When monoclinic Mg₁₆Ti₇SiO₃₂ [C2] is calculated with r²SCANh, the conventional cell volume (Z = 2) is 1175 Å³. We ran DFT-r2SCAN on α-Sn [Fd-3m] and found that its conventional cell volume (8 atoms) is 283.4 Å³.